Calculations on the (11-20) surface of TlCdAsBr6 (P312) (3.5 Å film) with hybrid DFT (HSE06) yield a theoretical electronic band gap of 2.92 eV.
Calculations on N substituting for O in CaZr2TeO8 (Cmmm, No. 65) (Wyckoff position 4j (0, 0.28, 0.5)) with r2SCAN with HSE06 band edges yield an ε(0/+1) − Ev of 1.04 eV, an Ec − ε(0/+1) of 2.89 eV, an ε(-1/0) − Ev of 2.37 eV and an Ec − ε(-1/0) of 1.57 eV.
Calculations on YFeB (P4/nmm, No. 129) with DFT (r2SCAN) yield a magnetic moment of 0.55 μ_B/atom.
With hybrid DFT (HSE06), we obtain for NaLi3Ru2O6 (C2/m, No. 12) a theoretical minimum direct energy gap of 1.36 eV.
Calculations on amorphous Ge33Te39Se28 (at.%) with r2SCAN+rVV10 (remark: a learned potential made the glass) yield a ⟨Z*⟩ of Ge of 2.18 e, a ⟨Z*⟩ of Se of -1.70 e and a ⟨Z*⟩ of Te of -0.65 e.
With r2SCAN+rVV10, we obtain for Pm-3m HoTl(110) on R-3m LiPb(01-12) a separation work of 1.28 J/m^2, a closest atomic contact across the interface of 2.88 Å and a contact potential across the interface of -0.000283 eV.
Calculations on Hf4Cu2In5 (P2/m, No. 10) with DFT (r2SCAN) yield a worst-axis resistivity scaling figure of merit ρ0 × λ of 36.5 ×10⁻¹⁶ Ω m² and a current spin polarization of -17 %.
With r2SCAN+rVV10 with HSE06 band edges, we obtain for the Cu2ZnSnSe4(001)/In2S3(001) interface a valence band step from the substrate to the film of 1.47 eV and a conduction band step from the substrate to the film of 0.306 eV.
Calculations on Rb2ZnCl2Br2 (I4/mmm, No. 139) with DFT (r2SCAN) yield a mean atomic volume of 30.2 Å^3/atom.
Calculations on BaIn6Sn2 (P4/mmm, No. 123) with DFT (r2SCAN) yield a principal EFG component Vzz at the Ba site of 5.63 ×10²¹ V/m², an EFG asymmetry (Ba) of 0.00, an abs(CQ) for Ba of 32.1 MHz, a Ba NQR frequency ν_NQR (highest line) of 16.1 MHz, a principal EFG component Vzz at the Sn site of 11.7 ×10²¹ V/m² and an EFG asymmetry (Sn) of 0.00.
Calculations on NbPt2 (Immm, No. 71) with PBEsol with spin–orbit coupling yield a phonon energy at which the cumulative resistivity at 77 K reaches 50% of its total of 15 meV.
Calculations on Ta3Pb (I-42m, No. 121) with DFT (PBEsol) yield an elastic Debye temperature θD of 201.2 K.
With HSE06 with spin-orbit coupling where it matters, averaged at 300 K, over all directions, we obtain for Be15SnTe8S8 (C2) (carriers: holes) a direction-averaged hole mass from HSE06 of 1.92 m₀.
With DFT (PBEsol), we obtain for the (001) surface of Ca2CuAg (Amm2) a surface energy of 0.55 J/m^2.
With r2SCAN+rVV10, we obtain for C6H12CoN8O8 (P-1, No. 2) a C24 of 5.5 GPa, a C25 of 7.6 GPa, a C26 of -11.0 GPa, a C34 of 11.6 GPa, a C35 of 11.6 GPa and a C36 of 5.4 GPa.
With r2SCAN+U, we obtain for CoTiTeO6 (P-31c, No. 163) an average spin moment ms per Co site including the moments it induces of 3 μ_B.